DFT results

When tetragonal Mn-Ru-Sn compound Mn2RuSn [I-4m2] is calculated with r²SCAN, the stiffness matrix element C11 is 195 GPa, the stiffness matrix element C12 is 114 GPa, the stiffness matrix element C13 is 99.0 GPa, the stiffness matrix element C33 is 201 GPa, the stiffness matrix element C44 is 93.2 GPa and the stiffness matrix element C66 is 101 GPa. When monoclinic strontium tungsten oxide (Sr7W4O19) [C2/m] is calculated with r²SCAN, the stiffness matrix element C46 is 12.4 GPa. We ran r²SCAN+rVV10 on monoclinic C32H20Cl4Cu2N2O8 [C2/m] and found that its stiffness matrix element C46 is 0.7 GPa. We ran r²SCAN on orthorhombic yttrium cobalt silicide (Y3CoSi2) [Pnma] and found that its stiffness matrix element C44 is 64.9 GPa, its stiffness matrix element C55 is 44.8 GPa and its stiffness matrix element C66 is 59.3 GPa. We ran r²SCAN on Ba6RhPt [R-3] and found that its stiffness matrix element C11 is 24.1 GPa, its stiffness matrix element C12 is 7.2 GPa, its stiffness matrix element C13 is 7.8 GPa, its stiffness matrix element C33 is 34.1 GPa, its stiffness matrix element C44 is 8.3 GPa and its stiffness matrix element C14 is -1.9 GPa. We ran r²SCAN on NbFe4Al [F-43m] and found that its stiffness matrix element C11 is 253 GPa, its stiffness matrix element C12 is 102 GPa and its stiffness matrix element C44 is 112 GPa. When monoclinic barium lanthanum fluoride (BaLaF5) [C2/c] is calculated with r²SCAN, the stiffness matrix element C11 is 113 GPa, the stiffness matrix element C12 is 38.2 GPa, the stiffness matrix element C13 is 54.3 GPa, the stiffness matrix element C22 is 115 GPa, the stiffness matrix element C23 is 49.4 GPa and the stiffness matrix element C33 is 84.5 GPa. When MgFe2O4 [Cmcm] is calculated with r²SCAN+U, the stiffness matrix element C44 is 113 GPa, the stiffness matrix element C55 is 32.6 GPa and the stiffness matrix element C66 is 69.9 GPa. When orthorhombic V-Sn compound V3Sn [Cmcm] is calculated with r²SCAN, the stiffness matrix element C44 is 40.6 GPa, the stiffness matrix element C55 is 79.1 GPa and the stiffness matrix element C66 is 83.2 GPa. When triclinic AuF6Si [P-1] is calculated with r²SCAN, the stiffness matrix element C24 is -5.2 GPa, the stiffness matrix element C25 is 6.9 GPa, the stiffness matrix element C26 is -0.4 GPa, the stiffness matrix element C34 is 13.3 GPa, the stiffness matrix element C35 is -3.1 GPa and the stiffness matrix element C36 is 0.4 GPa. We ran r²SCAN+U on triclinic Ca7Mn6O23SrTi2 [P1] and found that its stiffness matrix element C44 is 91.9 GPa, its stiffness matrix element C55 is 90.6 GPa, its stiffness matrix element C66 is 96.3 GPa, its stiffness matrix element C14 is 1.6 GPa, its stiffness matrix element C15 is -1.6 GPa and its stiffness matrix element C16 is 3.8 GPa. When orthorhombic Cu-Sn compound Cu3Sn [Cmcm] is calculated with r²SCAN, the stiffness matrix element C11 is 185 GPa, the stiffness matrix element C12 is 90.1 GPa, the stiffness matrix element C13 is 97.0 GPa, the stiffness matrix element C22 is 158 GPa, the stiffness matrix element C23 is 104 GPa and the stiffness matrix element C33 is 208 GPa.